Within DFT-r2SCAN, Ti2CrRh9 (P4/mmm) is found to have a formation energy per atom of -0.49 eV per atom.

Within DFT-r2SCAN, TlCu4S3 (No. 123) is found to have a formation energy per atom of -0.30 eV per atom.

Within DFT-r2SCAN, Bi6O8S (R-3) is found to have a formation energy per atom of -1.18 eV per atom.

As measured, CuInTe2 (I-42d) has a formation enthalpy of -107.1 kJ/mol. Within HSE06+D3, CuInTe2 (I-42d) (no spin) is found to have a formation energy per atom of -0.33 eV per atom.

Within DFT (LDA), Sc2Cu2In (No. 127) is found to have a formation energy per atom of -0.44 eV per atom.

Within DFT-r2SCAN, Ag3Au4Al2 (No. 12) is found to have a formation energy per atom of -0.17 eV per atom.

ordered InP0.8Sb0.2 (No. 119) was studied in DFT (LDA) (remark: doubtful: it includes the strain energy of another functional's geometry), where its formation energy per atom equals -0.15 eV per atom.

Ti2Fe3Sn (No. 164) was studied in DFT-r2SCAN, where its formation energy per atom equals -0.16 eV per atom.

SnTaO3 (No. 5) was studied in DFT-PBEsol, where its formation energy per atom equals -2.23 eV per atom.

Zn4PdO5 (No. 131) was studied in DFT-r2SCAN, where its formation energy per atom equals -1.40 eV per atom.

Ba4In2O (I41/amd) was studied in DFT-r2SCAN, where its formation energy per atom equals -1.16 eV per atom.

VFe4Ir (F-43m) was studied in DFT-r2SCAN, where its formation energy per atom equals -0.08 eV per atom.

Within r2SCAN+rVV10, La3SnO (No. 44) is found to have a formation energy per atom of -1.64 eV per atom.

LaTa2O6 (No. 12) was studied in DFT-r2SCAN, where its formation energy per atom equals -3.24 eV per atom.

Ca5Al3 (No. 140) was studied in DFT-r2SCAN, where its formation energy per atom equals -0.20 eV per atom.

Within DFT-r2SCAN, CsRb2NpF8 (No. 119) is found to have a formation energy per atom of -3.38 eV per atom.